Simulation summary

At the r²SCAN+rVV10 level, GaAgP2S6 (P-31c, trigonal) shows a shear modulus of 19 GPa and a Young's modulus of 48 GPa.
At the r²SCAN+U level, Mn2SrBaO6 (P6_3/mmc, hexagonal) (at 300 kelvin) shows a lattice thermal conductivity (a) of 4.6 W/(m K), a lattice thermal conductivity (b) of 4.6 W/(m K) and a lattice thermal conductivity (c) of 5.0 W/(m K).